DFT results

ordered Ga₀.₆Al₀.₄N (space group Imm2)
functional: DFT-r2SCAN
lowest q = 0 optical phonon frequency ν_opt (minus sign if imaginary): 136.7 cm^-1
average lattice thermal conductivity at 300 K: 96.10 W m-1 K-1
mean κ_lat of the monoisotopic crystal at T = 300 K: 103.1 W m-1 K-1
lab value: Ga0.6Al0.4N (alloy, P63mc): thermal conductivity = 25 W/(m K) (300 K, 0.7 um thick HVPE film on sapphire, 3-omega)

Ge1 Li2 Pb1 Se4 (space group I-42m)
functional: PET-OMat-S (machine-learned potential)
lowest q = 0 optical phonon frequency ν_opt (minus sign if imaginary): -25.43 cm^-1

ZrS2 (space group R-3m), +0.5% biaxial strain in the (0001) plane
functional: HSE06+D3(BJ)
lowest q = 0 optical phonon frequency ν_opt (minus sign if imaginary): 26.43 cm^-1

Hf1 S1 Se3 Sn1 (space group Cm)
functional: r²SCAN+D3(BJ)
lowest q = 0 optical phonon frequency ν_opt (minus sign if imaginary): 20.11 cm^-1

Ga2 La2 O2 S1 Se3 (space group Pmc2₁)
functional: DFT-HSE06
lowest q = 0 optical phonon frequency ν_opt (minus sign if imaginary): 55.10 cm^-1

Cd1 Hg4 Mg1 Te6 (space group P3m1), +1% biaxial strain in the (0001) plane
functional: PET-OMat-S (machine-learned potential)
lowest q = 0 optical phonon frequency ν_opt (minus sign if imaginary): 16.23 cm^-1

Zn2Ge (space group Fm-3m)
functional: WC
lowest q = 0 optical phonon frequency ν_opt (minus sign if imaginary): 160.6 cm^-1

Ni3Si (space group Pm-3m)
functional: GFN1-xTB (tight binding)
lowest q = 0 optical phonon frequency ν_opt (minus sign if imaginary): -41.39 cm^-1

LaRhF6 (space group R-3)
functional: SevenNet-0 (machine-learned potential)
lowest q = 0 optical phonon frequency ν_opt (minus sign if imaginary): 92.68 cm^-1

Ga1 Hg2 Y3 (space group P4/mmm)
functional: DFT-r2SCAN
lowest q = 0 optical phonon frequency ν_opt (minus sign if imaginary): 48.40 cm^-1

Cl4 Cs1 Ge1 Rb1 (space group I4mm), -1% uniaxial strain along [110]
functional: DFT (LDA)
lowest q = 0 optical phonon frequency ν_opt (minus sign if imaginary): 44.17 cm^-1

Ca1 Ge1 Sr1 (space group F-43m)
functional: DFT-HSE06
lowest q = 0 optical phonon frequency ν_opt (minus sign if imaginary): 135.7 cm^-1